compound, space group, functional, result
MgP4, #14, r2SCAN meta-GGA, rms displacement u_rms of Mg along [100] at T = 298 K 0.116 Å; b-axis RMS displacement of Mg at 298 K 0.118 Å; √⟨u_c²⟩ of Mg at 298 K 0.095 Å; rms displacement u_rms of P along [100] at T = 298 K 0.086 Å; b-axis RMS displacement of P at 298 K 0.084 Å; √⟨u_c²⟩ of P at 298 K 0.081 Å
Al6Ba2O11, #58, PBE0, calculated bandgap 6.8 eV
Co2TaTe6, #12, r2SCAN+rVV10, net magnetic moment μ 0.0 μB per atom
AuGa5Te8, #5, HSE06 + spin-orbit coupling, ni at 300 K 6e+14 per cm³; ni at 600 K 1.8e+17 per cm³; ni at 900 K 1.9e+18 per cm³